At the linear response in PBEsol level, orthorhombic HoRuB2 (Pnma, no. 62) shows a λ of 0.97.
According to r2SCAN, tetragonal La2AuZn4Si3 (P-4m2, no. 115) has a theoretical electronic band gap of 0.0 eV.
According to r2SCAN+rVV10, DyCl3 (Cmcm) has a Δa/a (%) per 1% ΔV/V of 0.05, an axial strain ε_b (%) at a volume strain of 1% of 0.78 and an axial strain ε_c (%) at a volume strain of 1% of 0.17.
At the r2SCAN with spin–orbit coupling level, triclinic C16H20FeN14S2 (P-1, no. 2) shows an energy separation of the spin-split valence bands of 0.00 meV, a valence-band spin-splitting coefficient α of 0.00 eV Å, a conduction-electron spin splitting of 0.00 meV and a conduction-band spin-splitting coefficient α of 0.00 eV Å.